Simulation summary

Crystal, Symmetry, Functional, Remark, Result
C16H12O9, P-1, r2SCAN+rVV10, -, volume of the unit cell (74 atoms) 721.5 Å³; volume per atom 9.750 Å³
AgIn2LaBi2, P-3m1, r²SCAN, -, volume of the conventional unit cell (Z = 1) 169.4 Å³
orthorhombic Al2VO4, "Imma, No. 74", r²SCAN, -, cell volume (28 atoms) 267.4 Å³; volume per atom 9.550 Å³
CaCu5-type YCu5, "P6/mmm, No. 191", LDA, -, conventional cell volume 82.12 Å³; number of atoms in the cell 6; volume per atom 13.69 Å³
rhombohedral InAlSb2, "R3m, No. 160", optPBE-vdW, -, unit cell volume (hexagonal axes) 806.7 Å³; number of formula units Z 6
tetragonal Zr2Al, "I4/mmm, No. 139", PBEsol, -, conventional cell volume 120.6 Å³; number of formula units Z 2
Pb3CdSeTe3, Cm, SevenNet-l3i5 (machine-learned potential), -, volume of the conventional unit cell 516.3 Å³; number of formula units Z 2; volume per atom 32.27 Å³
tetragonal LaPdAuInBi, "P4/nmm, No. 129", PBE, -, unit cell volume 250.3 Å³; number of atoms in the cell 10
monoclinic Nb11VB23H, "Cm, No. 8", r²SCAN, -, cell volume V (72 atoms) 654.5 Å³
tetragonal MnAuAg, "I4mm, No. 107", r²SCAN, -, unit cell volume 100.3 Å³; number of formula units Z 2; volume per atom 16.71 Å³
L12 Fe3Ga, "Pm-3m, No. 221", HSE06, -, cell volume V (4 atoms) 51.02 Å³
rhombohedral Zr2PbB, "R-3m, No. 166", MACE-MPA-0 (machine-learned potential), -, volume of the unit cell (hexagonal axes) 241.2 Å³; number of atoms in the cell 12; volume per atom 20.10 Å³
cubic CoMn, "Pm-3m, No. 221", HSE06, doubtful, unit cell volume 28.08 Å³; number of formula units Z 1; volume per atom 14.04 Å³
trigonal AlGaP2, "P-3m1, No. 164", PBE+D3(BJ), -, unit-cell volume 169.8 Å³; number of formula units Z 2; volume per atom 21.23 Å³
tetragonal In2GaAlSb4, "P-42m, No. 111", PBE, -, unit-cell volume 265.8 Å³; number of formula units Z 1
trigonal NaNi3AlO8, "P-3m1, No. 164", r2SCAN+rVV10, -, volume of the conventional unit cell (Z = 2) 264.9 Å³; volume per atom 10.19 Å³